BiGaTe (No. 8), Te vacancy, site 2a at 0.78 0 0.21
functional: DD-RSH-CAM
(+2/0) level relative to the valence band maximum: 0.22 eV
(+2/0) level's depth below the conduction band minimum: 1.39 eV
(0/-1) level relative to the valence band maximum: 1.03 eV
(0/-1) level's depth below the conduction band minimum: 0.57 eV
(-1/-2) level relative to the valence band maximum: 1.43 eV
(-1/-2) level's depth below the conduction band minimum: 0.18 eV

Cu<sub>2</sub>SnSb (No. 38)
functional: r2SCAN meta-GGA
calculated band-gap energy: 0.00 eV

Ca<sub>4</sub>AlSn<sub>3</sub> (No. 25)
functional: r2SCAN meta-GGA
ρλ figure of merit along the worst transport axis: 200 ×10⁻¹⁶ Ω m²

Ba3Ga(BO3)3 (R-3)
functional: r2SCAN meta-GGA
B–O nearest-neighbor distance: 1.37 angstrom
Ga–O nearest-neighbor distance: 1.99 angstrom
Ba–O nearest-neighbor distance: 2.70 angstrom

monoclinic GaAlO3 (C2/m), N on O's site, site 4i at 0.5 0 0.24
functional: HSE06 hybrid DFT
photoluminescence linewidth at 300 K for recombination of a valence-band hole with the defect in charge state -1: 0.72 eV

HfSnS<sub>4</sub> (No. 26), 2D sheet, 1 layer
functional: HSE06+D3
cleavage energy E<sub>cl</sub>: 0.22 J/m²

Ba<sub>3</sub>GeO (No. 62)
functional: r²SCAN+rVV10
slope of ω(P) for the highest-energy phonon: 10.9 cm-1/GPa
mode Grüneisen parameter of the highest-frequency phonon: 1.51
smallest Gruneisen parameter of phonon modes at 50 cm-1 and above: -0.2
B: 42 GPa

CrCu<sub>3</sub>Se<sub>4</sub> (No. 215)
functional: HSE06 hybrid DFT
volume: 23.0 Å³ per atom

ScZr2Zn (Cm)
functional: r2SCAN meta-GGA
ħω_p: 2.60 eV
square root of the mean-square Fermi velocity: 2.60 ×10⁵ m/s
ρ·λ: 20.5 ×10⁻¹⁶ Ω m²
lowest Drude plasma frequency: 2.22 eV
largest principal plasma frequency: 3.06 eV
product of bulk resistivity and mean free path (ρ<sub>0λ</sub>) along the optimal axis: 16.1 ×10⁻¹⁶ Ω m²

LaCuW<sub>2</sub>O<sub>8</sub>(100) slab (No. 2), outermost layer O, subsurface O and LaO
functional: r2SCAN meta-GGA
scalar surface stress ½ Tr f (positive if tensile): 0.7 N/m

V2PdN (Pmmn)
functional: r2SCAN meta-GGA
remark: metallic, and in good metals electrons carry most of the heat
K/G: 2.14
longitudinal sound velocity v<sub>L</sub>: 6.54 km s⁻¹
shear-wave speed c<sub>s</sub>: 3.51 km s⁻¹
mean acoustic wave velocity: 3.92 km s⁻¹
characteristic Debye temperature Θ: 516 K
κ<sub>L</sub>,min: 1.5 W m-1 K-1

Ca2Rh5B4 (Fmmm)
functional: r2SCAN meta-GGA
plasma frequency along the a axis: 3.5 eV
plasma energy ħω_p in the b direction: 3.3 eV
plasma frequency ω<sub>p</sub> along c: 3.8 eV

C<sub>10</sub>H<sub>6</sub>Br<sub>6</sub>HgN<sub>2</sub> (No. 12)
functional: r²SCAN+rVV10
conduction-band effective mass: 3.50 m_e

InGaO<sub>3</sub>(10-12) (P6<sub>3</sub>/mmc) with a WSi<sub>2</sub>(001) (I4/mmm) overlayer
functional: r²SCAN+rVV10
remark: this method failed a lab check: work of separation
separation work: 2.15 J/m²

CuSCN (P63mc)
functional: r2SCAN meta-GGA
remark: signs depend on the cell's orientation
piezoelectric coefficient d<sub>15</sub>: 2.9 pC/N
piezoelectric coefficient d<sub>31</sub>: -0.4 pC/N
piezoelectric coefficient d<sub>33</sub>: -0.2 pC/N

Rb<sub>2</sub>MoBr<sub>5</sub>Cl (No. 42)
functional: r²SCAN+U+rVV10
volume: 31.1 Å³ per atom

zincblende gallium monoarsenide, As-on-Ga antisite defect next to a Cu-for-Ga substitution
functional: HSE06 hybrid DFT
remark: shallow levels aren't counted
maximum stable charge: 1 e
most negative thermodynamically stable charge state: -1 e

Ti<sub>2</sub>NbB<sub>2</sub> (No. 127)
functional: PET-MAD-S 1.6 (machine-learned potential)
lowest optical phonon frequency at Γ (imaginary shown as negative): 138.6 cm-1

Al<sub>6</sub>PAs<sub>5</sub> (No. 115), at 4 GPa
functional: r2SCAN meta-GGA
remark: without LO-TO splitting
highest Γ-point phonon frequency: 461 cm-1

Zr<sub>5</sub>Ge<sub>0.75</sub>Ir<sub>2.25</sub> (No. 193), random substitutional alloy
functional: r2SCAN meta-GGA
heat of formation: -0.78 eV atom⁻¹

β-Na2ThF6, hole carriers
functional: HSE06 + SOC
900 K Seebeck coefficient when doped to 1e+18 carriers per cubic centimeter: 845 μV K⁻¹
900 K Seebeck coefficient when doped to 1e+19 carriers per cubic centimeter: 647 μV K⁻¹
900 K Seebeck coefficient when doped to 1e+20 carriers per cubic centimeter: 449 μV K⁻¹
900 K Seebeck coefficient when doped to 1e+21 carriers per cubic centimeter: 250 μV K⁻¹

Li<sub>4</sub>Sr<sub>2</sub>CaSb<sub>4</sub> (No. 71)
functional: r2SCAN meta-GGA
closest Li–Li contact distance: 2.83 angstrom
Li–Sb nearest-neighbor distance: 2.85 angstrom
Ca–Sb nearest-neighbor distance: 3.27 angstrom
Li–Sr nearest-neighbor distance: 3.36 angstrom

K<sub>3</sub>LaTe<sub>2</sub>O<sub>9</sub> (No. 194)
functional: r2SCAN meta-GGA
average Bader volume of K: 19.6 Å^3
average Bader volume of La: 18.6 Å^3
average Bader volume of Te: 8.8 Å^3
average Bader volume of O: 16.3 Å^3

C6H6CoNO3P (P-1, #2)
functional: HSE06 hybrid DFT
calculated band-gap energy: 3.96 eV